HSE with spin-orbit coupling, exact exchange interpolated by composition gives Ga$_{2}$In$_{2}$As$_{3}$P strained by +0.1% a lowest indirect valley (X or L) energy above the direct valley of 0.479 eV.